First-principles data

## Zn3Ag2Ba2 [C2/m, no. 12]
r2SCAN meta-GGA results
average Bader charge of Ba: 1.21 e
average Bader charge of Ag: -0.72 e
average Bader charge of Zn: -0.32 e

## Ba3Sb2 (tribarium diantimonide) [P-3m1, no. 164]
r²SCAN+rVV10 results
hole effective mass in the ab plane: 0.91 m0
hole effective mass along the c axis: 0.17 m0

## amorphous ZrO2, S substitutional on Zr, mean over sites
HSE06 hybrid DFT results
remark: this method missed its lab check; a learned potential made the glass; only 3 of 6 sites gave a value
0 → +1 charge transition level above the valence band top, atoms fixed in the relaxed structure of charge state 0: 0.17 eV
vertical transition level (0 → +1), depth below the conduction band minimum: 5.07 eV

## Rb2As2SSe3 [P1, no. 1], neutral S self-interstitial, 32-atom cell
HSE06 hybrid DFT results
calculated max. energy gap near EF: 2.299 eV
calculated energy of the lowest unoccupied state relative to the highest occupied state: 2.299 eV

## ZrTl2Cl5F [I4mm, no. 107]
r²SCAN+rVV10 results
zz component of the Tl electric-field-gradient tensor in its principal axis system: 3.70 ×10²¹ V/m²
Tl quadrupolar asymmetry parameter ηQ: 0.04
zz component of the Zr electric-field-gradient tensor in its principal axis system: -9.20 ×10²¹ V/m²
Zr quadrupolar asymmetry parameter ηQ: 0.00
absolute value of eQV_zz/h at the zirconium nucleus: 39.1 MHz
position of the highest-frequency peak in the zirconium NQR spectrum: 11.7 MHz

## ThAgTlSe3 [Cmcm, no. 63]
r²SCAN+rVV10 results
E(VB) − E(VB−1): 0.00 eV

## amorphous Si0.7Ga0.3O1.85 on GaN
dielectric-dependent PBE0 results
remark: a learned potential made the glass
calculated Eg of the dielectric: 8.057 eV

## NiMg [R-3m, no. 166]
DFT (PBEsol) results
phonon-limited basal-plane resistivity at room temperature: 21.45 μΩ-cm
phonon-limited resistivity along the c axis at room temperature: 12.77 μΩ-cm
electron-phonon coupling strength λ: 0.405
electronic MFP λe (T = 300 K): 6.935 nm

## HgKF3 [Pm-3m, no. 221]
r2SCAN meta-GGA results
number of electrons in occupied 3p states per K atom: 6.0
VBM-referenced center of mass of the occupied K 3p partial DOS: -12.47 eV
number of electrons in occupied 5d states per Hg atom: 9.9
VBM-referenced center of mass of the occupied Hg 5d partial DOS: -4.51 eV
number of electrons in occupied 2p states per F atom: 5.7
VBM-referenced center of mass of the occupied F 2p partial DOS: -3.14 eV

## CdCaSrO2Cl2 [Cm, no. 8]
r2SCAN meta-GGA results
formation energy per atom: -2.43 eV per atom

## In3Ag8 [P21/m, no. 11]
r2SCAN meta-GGA results
calculated density: 9.85 g cm⁻³
decomposition energy ΔEd (compound minus competing phases): 2 meV per atom
atomization energy per atom: 2.79 eV per atom
electronic density of states at the Fermi level N(EF): 0.29 per eV per atom

## Ca2Ba3As4 [C2/m, no. 12]
HSE06 hybrid DFT results
calculated electronic band gap: 0.33 eV

## PbH3SBr3 [Cm, no. 8]
r²SCAN+rVV10 results
density-of-states mass md* for holes: 1.4 m0
hole effective density of states (Nv) at room temperature: 4.3e+19 cm^-3
E(VB) − E(VB−1): 0.26 eV

## ScAgBaSe3 [P21/m, no. 11], La substitutional on Ba, in the growth that favours it most
r²SCAN+rVV10 with HSE06 band edges results
formation energy at the VBM for charge state +1: 0.24 eV
formation energy at the VBM for charge state 0: 1.62 eV

## Ga3Ta2Zr4C3 [C2/c, no. 15]
r2SCAN meta-GGA results
number of electrons in occupied 4p states per Ga atom: 2.2
centroid of the occupied Ga 4p PDOS (EF = 0): -2.52 eV
number of electrons in occupied 2p states per C atom: 3.3
centroid of the occupied C 2p PDOS (EF = 0): -3.86 eV

## In2Y2SeS3 [P3m1, no. 156]
r²SCAN+rVV10 and r²SCAN results
dimensionless Fröhlich coupling strength for electrons: 1.55
electron-polaron binding energy Eb: 39 meV
electron polaron effective mass: 0.59 m0
Fröhlich coupling constant α for holes: 1.33
hole-polaron binding energy Eb: 33 meV
effective mass of the hole polaron: 0.39 m0

## HgAg2SiSe4 [I-42m, no. 121]
r2SCAN meta-GGA results
elastic shear modulus: 14 GPa
elastic modulus: 38 GPa

## AgErSi [P-62m, no. 189]
HSE06 hybrid DFT results
intrinsic thermopower at room temperature: -18 μV K⁻¹
intrinsic thermopower at 600 K: -19 μV K⁻¹
intrinsic thermopower at 900 K: -13 μV K⁻¹

## La3BiO3Se3 [R-3m], (0001) surface
r²SCAN+rVV10 results
surface energy γ: 0.15 J m-2

## HgZnCdMgTe4 [Pmm2, no. 25], +2% uniaxial strain along [010]
r2SCAN meta-GGA results
cell parameter a: 4.530 Å
b-axis length: 4.634 Å
lattice constant c: 12.73 Å
calculated density: 5.673 g cm⁻³
mean distance to the closest neighbouring atom: 2.771 Å
shortest center-to-vertex distance in the Te coordination polyhedron: 2.682 Å

## LaOS [Cmce, no. 64]
r²SCAN + spin-orbit coupling results
thermoelectric power of the undoped crystal at 900 K with density-of-states scattering: 720 μV K⁻¹

## PdNiIn2Bi [P3m1]
PET-OMat-S (machine-learned potential) results
lowest zone-center optical phonon frequency (negative if imaginary): 61.30 cm⁻¹

## Ba4B11O20F [Cmc21, no. 36]
HSE06 hybrid DFT results
calculated electronic band gap: 6.69 eV

## IrCoSi [P63/mmc, no. 194]
DFT (PBEsol) results
calculated density: 13.03 g cm⁻³
mean distance to the closest neighbouring atom: 2.392 Å
cell parameter a: 3.935 Å
lattice constant c: 5.307 Å
avg. NN distance at the Ir site (14 neighbors): 2.634 Å